compound; space group; system; theory; result
Al₇P₄As₃; No. 160; -; PET-OMAD-S (machine-learned potential); lowest optical phonon frequency at Γ (imaginary shown as negative) 43.21 1/cm
Pb₂SnSSe₂; No. 164; biaxial ε∥ = +1%, (101̄0) plane; r²SCAN; lowest optical phonon frequency at Γ (imaginary shown as negative) -40.47 1/cm
ordered SrS₀.₂₅Se₀.₇₅; No. 123; -; GGA-PBEsol; "lowest optical phonon frequency at Γ (imaginary shown as negative) 50.02 1/cm; direction-averaged optical dielectric constant 5.258; zero-frequency electronic refractive index (directional average) 2.293; Δn (ne − no) -0.002"
Sc₂Pd₃Pt; No. 166; -; HSE; lowest optical phonon frequency at Γ (imaginary shown as negative) -83.00 1/cm